DFT results

Calculations on FeCuC5N6O (I4mm) (+2.4% biaxial strain in the (001) plane) with HSE yield a lowest optical phonon frequency at Γ (imaginary shown as negative) of 44.56 cm⁻¹.